## Ba16GeO17 (space group #11)
r²SCAN+rVV10 results
shear modulus: 32 GPa
Young's modulus: 82 GPa

## CuFe2GeC2O4F12 (space group #2)
r²SCAN+rVV10 results
shear modulus: 14 GPa
Young's modulus: 34 GPa

## rubidium hexaiodopalladate(IV) (Rb2PdI6) (space group #225)
r²SCAN+rVV10 results
shear modulus: 6.9 GPa
Young's modulus: 18.3 GPa
lateral contraction ratio ν: 0.32
volumetric mass density: 5.00 g/cm3
bulk modulus −V(∂P/∂V): 16.6 GPa
elastic anisotropy index Aᵁ: 1.1

## CaIr2Ge2 (space group #139)
DFT (r2SCAN) results
shear modulus: 75 GPa
Young's modulus: 189 GPa

## SrZn4 (space group Cmcm)
DFT (r2SCAN) results
shear modulus: 24.4 GPa
Young's modulus: 63.8 GPa
lateral contraction ratio ν: 0.31
volumetric mass density: 5.79 g/cm3
bulk modulus −V(∂P/∂V): 55.5 GPa
elastic anisotropy index Aᵁ: 0.95

## Sr6PdAu2 (space group #58)
DFT (r2SCAN) results
shear modulus: 9 GPa
Young's modulus: 24 GPa

## CrSbS4 (space group C2/m)
r²SCAN+rVV10 results
shear modulus: 26.0 GPa
Young's modulus: 63.8 GPa
lateral contraction ratio ν: 0.23
volumetric mass density: 3.97 g/cm3
bulk modulus −V(∂P/∂V): 27.9 GPa
elastic anisotropy index Aᵁ: 6.4

## Sr2FeGaO5 (space group #36)
r²SCAN+U results
shear modulus: 50.5 GPa
Young's modulus: 130 GPa
lateral contraction ratio ν: 0.29
volumetric mass density: 5.34 g/cm3
bulk modulus −V(∂P/∂V): 100 GPa
elastic anisotropy index Aᵁ: 1.3

## CdZnSe2 (space group P-4m2)
r²SCAN+rVV10 results
shear modulus: 20.3 GPa
Young's modulus: 54.9 GPa
lateral contraction ratio ν: 0.35
volumetric mass density: 5.52 g/cm3
bulk modulus −V(∂P/∂V): 60.4 GPa
elastic anisotropy index Aᵁ: 0.94

## Cu6TiTaS8 (space group #115)
DFT (r2SCAN) results
shear modulus: 24.1 GPa
Young's modulus: 60.2 GPa
lateral contraction ratio ν: 0.25
volumetric mass density: 4.37 g/cm3
bulk modulus −V(∂P/∂V): 40.5 GPa
elastic anisotropy index Aᵁ: 0.70

## MnFeGa (space group #194)
DFT (r2SCAN) results
shear modulus: 79.8 GPa
Young's modulus: 203 GPa
lateral contraction ratio ν: 0.27
volumetric mass density: 7.50 g/cm3
bulk modulus −V(∂P/∂V): 147 GPa
elastic anisotropy index Aᵁ: 0.37

## SrScCu10 (space group #47)
DFT (r2SCAN) results
shear modulus: 42.5 GPa
Young's modulus: 113 GPa
lateral contraction ratio ν: 0.33
volumetric mass density: 7.26 g/cm3
bulk modulus −V(∂P/∂V): 108 GPa
elastic anisotropy index Aᵁ: 0.13

## Y4C3 (space group I-43d)
DFT (r2SCAN) results
shear modulus: 28.2 GPa
Young's modulus: 75.9 GPa
lateral contraction ratio ν: 0.34
volumetric mass density: 5.32 g/cm3
bulk modulus −V(∂P/∂V): 81.4 GPa
elastic anisotropy index Aᵁ: 0.09

## Zr3O5Cl2 (space group #12)
DFT (r2SCAN) results
shear modulus: 27 GPa
Young's modulus: 67 GPa

## CuMn2F9 (space group #164)
r²SCAN+U results
shear modulus: 46.1 GPa
Young's modulus: 121 GPa
lateral contraction ratio ν: 0.32
volumetric mass density: 3.50 g/cm3
bulk modulus −V(∂P/∂V): 110 GPa
elastic anisotropy index Aᵁ: 2.2

## HfCu2Zn5 (space group #71)
DFT (r2SCAN) results
shear modulus: 57.4 GPa
Young's modulus: 148 GPa
lateral contraction ratio ν: 0.29
volumetric mass density: 9.16 g/cm3
bulk modulus −V(∂P/∂V): 117 GPa
elastic anisotropy index Aᵁ: 1.0

## ordered AgTe0.5S1.5 (space group #9)
r²SCAN+rVV10 results
shear modulus: 12 GPa
Young's modulus: 32 GPa

## ZnGa2Al9 (space group P4/mmm)
DFT (r2SCAN) results
shear modulus: 32.2 GPa
Young's modulus: 85.8 GPa
lateral contraction ratio ν: 0.33
volumetric mass density: 3.88 g/cm3
bulk modulus −V(∂P/∂V): 85.0 GPa
elastic anisotropy index Aᵁ: 0.00

## BaMg3Pt2 (space group C2/m)
DFT (r2SCAN) results
shear modulus: 24.4 GPa
Young's modulus: 64.4 GPa
lateral contraction ratio ν: 0.32
volumetric mass density: 7.31 g/cm3
bulk modulus −V(∂P/∂V): 58.8 GPa
elastic anisotropy index Aᵁ: 0.23

## BaLaAgTe3 (space group #11)
r²SCAN+rVV10 results
shear modulus: 18.3 GPa
Young's modulus: 46.8 GPa
lateral contraction ratio ν: 0.28
volumetric mass density: 5.96 g/cm3
bulk modulus −V(∂P/∂V): 34.2 GPa
elastic anisotropy index Aᵁ: 0.75

## B2 HfRu
DFT (r2SCAN) results
shear modulus: 109 GPa
Young's modulus: 278 GPa
lateral contraction ratio ν: 0.28
volumetric mass density: 13.8 g/cm3
bulk modulus −V(∂P/∂V): 209 GPa
elastic anisotropy index Aᵁ: 0.35

## Y5MgAg4 (space group #123)
DFT (r2SCAN) results
shear modulus: 27.0 GPa
Young's modulus: 70.7 GPa
lateral contraction ratio ν: 0.31
volumetric mass density: 6.08 g/cm3
bulk modulus −V(∂P/∂V): 62.2 GPa
elastic anisotropy index Aᵁ: 0.67

## SrAg2F8 (space group #97)
DFT (r2SCAN) results
shear modulus: 11.3 GPa
Young's modulus: 30.4 GPa
lateral contraction ratio ν: 0.34
volumetric mass density: 4.31 g/cm3
bulk modulus −V(∂P/∂V): 31.7 GPa
elastic anisotropy index Aᵁ: 1.7

## MgZr4Cu (space group #123)
DFT (r2SCAN) results
shear modulus: 37.4 GPa
Young's modulus: 97.4 GPa
lateral contraction ratio ν: 0.30
volumetric mass density: 5.89 g/cm3
bulk modulus −V(∂P/∂V): 81.3 GPa
elastic anisotropy index Aᵁ: 1.7

## Li2TiN2 (space group #164)
r²SCAN+D4 results
shear modulus: 131 GPa
Young's modulus: 301 GPa

## Zn2(SO3)(SO4) (space group #2)
DFT (r2SCAN) results
shear modulus: 25.8 GPa
Young's modulus: 68.8 GPa
lateral contraction ratio ν: 0.33
volumetric mass density: 3.73 g/cm3
bulk modulus −V(∂P/∂V): 61.9 GPa
elastic anisotropy index Aᵁ: 2.0

## Ca10(PO4)6S (space group #147)
DFT (r2SCAN) results
shear modulus: 46.6 GPa
Young's modulus: 119 GPa
lateral contraction ratio ν: 0.28
volumetric mass density: 3.15 g/cm3
bulk modulus −V(∂P/∂V): 88.4 GPa
elastic anisotropy index Aᵁ: 0.07

## HfTi2Ni4As4 (space group Pm)
DFT (r2SCAN) results
shear modulus: 70.8 GPa
Young's modulus: 184 GPa
lateral contraction ratio ν: 0.30
volumetric mass density: 8.15 g/cm3
bulk modulus −V(∂P/∂V): 151 GPa
elastic anisotropy index Aᵁ: 0.09

## Y5TaRu6 (space group #71)
DFT (r2SCAN) results
shear modulus: 60.4 GPa
Young's modulus: 158 GPa
lateral contraction ratio ν: 0.31
volumetric mass density: 9.07 g/cm3
bulk modulus −V(∂P/∂V): 135 GPa
elastic anisotropy index Aᵁ: 0.40

## NiUS3 (space group #62)
DFT (r2SCAN) results
shear modulus: 37.8 GPa
Young's modulus: 97.8 GPa
lateral contraction ratio ν: 0.29
volumetric mass density: 7.00 g/cm3
bulk modulus −V(∂P/∂V): 72.1 GPa
elastic anisotropy index Aᵁ: 0.86

## Ti4IrAg (space group #123)
DFT (r2SCAN) results
shear modulus: 73.3 GPa
Young's modulus: 189 GPa
lateral contraction ratio ν: 0.29
volumetric mass density: 8.35 g/cm3
bulk modulus −V(∂P/∂V): 146 GPa
elastic anisotropy index Aᵁ: 0.74

## LaYNi10 (space group #47)
DFT (r2SCAN) results
shear modulus: 69.3 GPa
Young's modulus: 181 GPa
lateral contraction ratio ν: 0.31
volumetric mass density: 8.28 g/cm3
bulk modulus −V(∂P/∂V): 154 GPa
elastic anisotropy index Aᵁ: 0.16